Simulation summary

With r2SCAN, we obtain for CuMg$_{2}$Ni$_{3}$O$_{6}$ (space group Cm) (remark: the magnetic order is undecided) a total spin moment of 1.00 μB/formula unit.

Calculations on Be$_{2}$B$_{2}$O$_{5}$ (space group P2$_{1}$) with HSE06 yield a total spin moment of 0.00 μB/formula unit.

Calculations on Li$_{12}$In$_{4}$AsP$_{7}$ (space group C2) with r2SCAN yield a total spin moment of 0.00 μB/formula unit.

With PBE, we obtain for Zr$_{3}$Pd$_{3}$Bi$_{4}$ (space group I$\bar{4}$3d) a total spin moment of 0.00 μB/formula unit.

With r²SCAN+U, we obtain for Ni$_{3}$FeO$_{4}$ (space group Fmmm) a total spin moment of 0.00 μB/formula unit.

Calculations on FeCo (space group R$\bar{3}$m) with r2SCAN yield a total spin moment of 4.73 μB/formula unit.

With r2SCAN, we obtain for AuVO$_{2}$ (space group R$\bar{3}$m) (remark: another spin order may be lower) a total spin moment of 1.07 μB/formula unit.

Calculations on CsCoRu2O8 (space group R-3) with r²SCAN+U yield a total spin moment of 0.00 μB/formula unit.

With WC, we obtain for 4H-BaSrMn$_{2}$O$_{6}$ (remark: not the ground state) a total spin moment of 6.0 μB/formula unit.

Calculations on Heusler Co2TiSn (space group Fm-3m) with HSE06+D3 yield a total spin moment of 2.0 μB/formula unit.

Calculations on Np2Ni3Si (space group P63/mmc) with r2SCAN yield a total spin moment of 0.00 μB/formula unit.

Calculations on PbMn13SeS13 (space group P1) with HSE06 yield a total spin moment of 0.00 μB/formula unit.

Calculations on CaCrSi$_{2}$O$_{7}$ (space group Cmcm) with r2SCAN (remark: another spin order may be lower) yield a total spin moment of 2.00 μB/formula unit.

With r²SCAN+rVV10, we obtain for Zr$_{4}$Pb$_{2}$C$_{3}$ (space group P$\bar{3}$m1) a total spin moment of 0.00 μB/formula unit.

With r²SCANh, we obtain for BIBO (BiBO) a total spin moment of 0.00 μB/formula unit.

Calculations on Ti$_{4}$TaN$_{4}$ (space group I4/m) with LDA yield a total spin moment of 0.00 μB/formula unit.

With LDA, we obtain for Heusler Co$_{2}$MnSn a total spin moment of 5.01 μB/formula unit.

With r2SCAN, we obtain for YHf2CuGa2 (space group Cmcm) a total spin moment of 0.00 μB/formula unit.

With r2SCAN, we obtain for BaCa$_{7}$Ta$_{12}$O$_{38}$ (space group R3) a total spin moment of 0.00 μB/formula unit.

With N12, we obtain for Cr$_{3}$CoSn$_{2}$ (space group P4mm) (remark: another spin order may be lower) a total spin moment of 3.84 μB/formula unit.

Calculations on NiCoTe3 (space group Imma) with r²SCAN+rVV10 yield a total spin moment of 0.00 μB/formula unit.

With r2SCAN, we obtain for Hf$_{6}$C$_{5}$N (space group C2/m) a total spin moment of 0.00 μB/formula unit.

Calculations on WCoRu$_{2}$ (space group Cmcm) with r2SCAN yield a total spin moment of 0.00 μB/formula unit.

Calculations on CrPb$_{2}$ (space group P6$_{2}$22) with r²SCAN+SOC (remark: not the ground state) yield a total spin moment of 4.40 μB/formula unit.